HfFeGe [I4/mmm, No. 139] / r²SCAN / interband ε2 (0.5 eV) 41 / interband ε2 (0.75 eV) 35 / interband ε2 (1 eV) 28 / interband ε2 (1.25 eV) 23 / interband ε2 (1.5 eV) 21 / interband ε2 (2 eV) 17
Pt7InSb2 [I4/mmm, No. 139] / r²SCAN / interband ε2 (0.5 eV) 39 / interband ε2 (0.75 eV) 60 / interband ε2 (1 eV) 48 / interband ε2 (1.25 eV) 32 / interband ε2 (1.5 eV) 33 / interband ε2 (2 eV) 22
Ti2Co3 [I4/mmm, No. 139] / r²SCAN / interband ε2 (0.5 eV) 33 / interband ε2 (0.75 eV) 31 / interband ε2 (1 eV) 23 / interband ε2 (1.25 eV) 20 / interband ε2 (1.5 eV) 18 / interband ε2 (2 eV) 22
AgAu6Ge [P4/mmm, No. 123] / r²SCAN / interband ε2 (3 eV) 10 / interband ε2 (5 eV) 5.7
CaAgZn4 [F-43m, No. 216] / r²SCAN / interband ε2 (0.5 eV) 30 / interband ε2 (0.75 eV) 75 / interband ε2 (1 eV) 72 / interband ε2 (1.25 eV) 33 / interband ε2 (1.5 eV) 36 / interband ε2 (2 eV) 29
Au2SbP2 [C2/m] / r²SCAN / interband ε2 (0.5 eV) 10 / interband ε2 (0.75 eV) 16 / interband ε2 (1 eV) 27 / interband ε2 (1.25 eV) 21 / interband ε2 (1.5 eV) 25 / interband ε2 (2 eV) 23
BaAlSn [P63/mmc, No. 194] / r²SCAN / interband ε2 (0.5 eV) 19 / interband ε2 (0.75 eV) 15 / interband ε2 (1 eV) 6.8 / interband ε2 (1.25 eV) 5.8 / interband ε2 (1.5 eV) 12 / interband ε2 (2 eV) 18
Y5Ru2Rh [I4/mcm, No. 140] / r²SCAN / interband ε2 (3 eV) 17 / interband ε2 (5 eV) 4.7